Computed values

Formula & Functional & Remark & Bulk-crystal DC dielectric constant of the film material in the thickness direction & ion-clamped dielectric constant of the film's bulk crystal perpendicular to the film plane \\
\hline
LaAlO$_3$ (01$\bar{1}$2) [R$\bar{3}$c] deposited on Nb (100) [Im$\bar{3}$m], which rearranged & r²SCAN+rVV10 & this method missed its lab check & 25.7 & 4.44 \\
P4/nmm LaOF(001) on Pm-3m RuAl(100) & r²SCAN+rVV10 & this method missed its lab check & 10.7 & 3.15 \\
Pm-3m LaAlO3(110), distorted by relaxation, on Fm-3m Rh(110) & r²SCAN+rVV10 & this method missed its lab check & 29.5 & 4.48 \\
P4/nmm LaOF(100) on monolayer MoSe2 & r²SCAN+rVV10 & this method missed its lab check & 14.9 & 3.55 \\
Fd-3m C(100) on Fm-3m Ir(100), which rearranged & r²SCAN+rVV10 & this method missed its lab check & 5.79 & 5.79 \\